LaIr2Zn5 [Immm, orthorhombic] was studied in DFT (r2SCAN), where its DOS at E_F equals 0.33 per eV per atom.